Computed values

HSE06 predicts that CdBe2HgSe4 (space group I-42m) has a density ρ of 5.969 g/cm³, an average nearest-neighbor distance of 2.370 Å, a lattice parameter a of 5.531 Å, a unit-cell parameter c of 11.77 Å and a mean bond length between the Se site and its 4 nearest neighbours of 2.458 Å.